formula, space group, functional, result
Ag2S, Cmcm, r²SCAN+rVV10, unit cell volume (Z = 4) 232.3 Å³
intermetallic Ti₂Ta₂Ru₅Al, Amm2, DFT-PBEsol, unit cell volume 290.2 Å³; number of formula units Z 2
orthorhombic perovskite CaVO₃, -, DFT-PBEsol, unit cell volume (Z = 4) 208.9 Å³
rock-salt NbC, -, DFT-PBEsol, unit cell volume 87.93 Å³; number of formula units Z 4
lithium scandium iodide Li₃ScI₆, P31m, DFT-r2SCAN, unit cell volume (10 atoms) 359.4 Å³
Mn₄AlC₂As, P6̄m2, MACE-MPA-0 (machine-learned potential), unit cell volume (Z = 1) 86.81 Å³
barium lead titanium oxide BaPbTi₂O₆, P4mm, OFR2, unit cell volume 124.6 Å³; number of formula units Z 1
hafnium sulfide Hf₂S, P6₃/mmc, SevenNet-0 (machine-learned potential), unit cell volume 117.0 Å³; number of formula units Z 2
Li2VSbO6, P4/m, DFT-PBE, unit cell volume 106.1 Å³; number of formula units Z 1
BaCuAgSnGe, Imm2, PET-OMAD-S (machine-learned potential), unit cell volume (10 atoms) 227.6 Å³
Ti3In2, R-3m, DFT-PBEsol, unit cell volume (hexagonal axes) 274.2 Å³; number of formula units Z 3
CSi₂, Cm, PET-OMAD-S (machine-learned potential), unit cell volume 318.7 Å³; number of formula units Z 8; volume per atom 13.28 Å³
Cu4SnGeS6, Cm, DFT-PBEsol, unit cell volume 449.4 Å³; number of formula units Z 2; volume per atom 18.72 Å³
Ni₃CoSe₂S₂, Cmm2, DFT-r2SCAN, unit cell volume 280.2 Å³; number of atoms in the cell 16
CrMoOF₄, P1̄, r²SCAN+U, unit cell volume (Z = 2) 168.4 Å³
2H-ZnS, -, PBEsol+U, unit cell volume (4 atoms) 73.58 Å³
BaZnAl2S5, P21, DFT-r2SCAN, unit cell volume 1749 Å³; number of atoms in the cell 72; volume per atom 24.29 Å³
K5Cl3Br2, C2/m, DFT-r2SCAN, unit cell volume 660.6 Å³; number of atoms in the cell 20
Cu₂CdSiS₄, Pc, DFT-r2SCAN, unit cell volume (Z = 2) 306.7 Å³
InGaNAs, R3m, PET-MAD-S 1.6 (machine-learned potential), unit cell volume (hexagonal axes) 227.5 Å³; number of formula units Z 3; volume per atom 18.96 Å³
intermetallic SrCd₂, P6/mmm, DFT-r2SCAN, unit cell volume 88.83 Å³; number of formula units Z 1
palladium silicide Pd₂Si, Fm3̄m, DFT-r2SCAN, unit cell volume (Z = 4) 184.3 Å³
TlBiF4, R-3m, DFT-r2SCAN, unit cell volume (hexagonal axes) 330.1 Å³; number of formula units Z 3; volume per atom 18.34 Å³
Bi2SSe2, R3m, DFT (LDA), "unit cell volume (hexagonal axes, Z = 3) 392.3 Å³; volume per atom 26.16 Å³"